1. dilute alloy of Sn in Cu: r²SCAN stacking-fault energy slope -6.55 mJ/m² per at.%, SFE of the pure metal 51.1 mJ/m², change in crystal volume due to one solute atom 10.6 Å^3